Computed values

## Ni₃CdN (Pm3̄m, No. 221), +1% equibiaxial strain in (001)
AM05 results
electronic DOS in a window of about ±0.2 eV centered on the Fermi energy: 0.660 states/eV per atom
strain energy: 2.339 meV/atom
mean in-plane stress (negative in compression): 3.374 GPa

## TaVCN (P3m1), on the lattice of TaNbCN
PW91 results
electronic DOS in a window of about ±0.2 eV centered on the Fermi energy: 0.834 states/eV per atom
⟨vF⟩: 2.469 10⁵ m/s
DOS spin polarization near EF: -3.39 %
largest local spin magnetic moment μ_spin: 0.871 μ_B

## Pt₅InP (P4/mmm, No. 123)
GGA-PBEsol results
electronic DOS in a window of about ±0.2 eV centered on the Fermi energy: 0.181 states/eV per atom
VRH shear modulus G: 68.67 GPa
VRH Young's modulus: 187.8 GPa
elastic constant C11: 310.9 GPa
elastic constant C12: 235.3 GPa
elastic constant C13: 168.7 GPa

## 4H-Au (P63/mmc), (0001) surface, 12.0 Å film
PBEsol+SOC results
electronic DOS in a window of about ±0.2 eV centered on the Fermi energy: 0.333 states/eV per atom

## TiNbC₂ (P4/mmm, No. 123)
GGA-PBEsol results
electronic DOS in a window of about ±0.2 eV centered on the Fermi energy: 0.316 states/eV per atom
⟨vF⟩: 6.442 10⁵ m/s
free-carrier plasma energy averaged over all directions: 5.936 eV
basal-plane Drude plasma energy ħω_p: 5.881 eV
free-carrier plasma energy in the c direction: 6.043 eV
directionally averaged resistivity–mean free path product: 9.510 10⁻¹⁶ Ω m²

## rock-salt TaC (Fm-3m), +1.6% biaxial strain in the (001) plane, other dimensions held
GGA-PBE results
electronic DOS in a window of about ±0.2 eV centered on the Fermi energy: 0.334 states/eV per atom
⟨vF⟩: 9.176 10⁵ m/s
strain energy: 13.25 meV/atom
mean in-plane stress (negative in compression): 12.25 GPa

## PdSiGe (I-4m2)
GGA-PBE results
electronic DOS in a window of about ±0.2 eV centered on the Fermi energy: 0.531 states/eV per atom
⟨vF⟩: 7.257 10⁵ m/s

## Li₂CuPb (F4̄3m, No. 216)
LDA results
electronic DOS in a window of about ±0.2 eV centered on the Fermi energy: 0.248 states/eV per atom
⟨vF⟩: 10.47 10⁵ m/s
VRH shear modulus G: 33.14 GPa
VRH Young's modulus: 83.86 GPa
elastic constant C11: 80.15 GPa
elastic constant C12: 49.22 GPa

## ScAuGe (P6₃mc, No. 186)
AM05 results
remark: doubtful
electronic DOS in a window of about ±0.2 eV centered on the Fermi energy: 0.193 states/eV per atom

## AgCNi₃ (Pm3̄m, No. 221)
r²SCAN results
electronic DOS in a window of about ±0.2 eV centered on the Fermi energy: 0.586 states/eV per atom
DOS spin polarization near EF: 30.27 %
largest local spin magnetic moment μ_spin: 0.270 μ_B

## Ni₆GeSi₂ (P6̄, No. 174), under 9 GPa
GGA-PBEsol results
electronic DOS in a window of about ±0.2 eV centered on the Fermi energy: 0.383 states/eV per atom

## LaZn₅ (P6/mmm, No. 191)
GGA-PBEsol results
electronic DOS in a window of about ±0.2 eV centered on the Fermi energy: 0.404 states/eV per atom

## RuCuTi₂ (P4/mmm, No. 123), fixed RuCuAl₂ cell
GGA-PBE results
electronic DOS in a window of about ±0.2 eV centered on the Fermi energy: 0.863 states/eV per atom
⟨vF⟩: 2.850 10⁵ m/s

## Sc2BGe2 (I4/mmm)
LDA results
electronic DOS in a window of about ±0.2 eV centered on the Fermi energy: 0.536 states/eV per atom

## SiRuGe (P4/nmm, No. 129)
GGA-PBEsol results
electronic DOS in a window of about ±0.2 eV centered on the Fermi energy: 0.281 states/eV per atom
VRH shear modulus G: 83.65 GPa
VRH Young's modulus: 214.7 GPa
elastic constant C11: 265.6 GPa
elastic constant C12: 127.2 GPa
elastic constant C13: 86.14 GPa

## Mg₃Sb₂P₄ (P4̄3m, No. 215)
GGA-PBEsol results
electronic DOS in a window of about ±0.2 eV centered on the Fermi energy: 0.232 states/eV per atom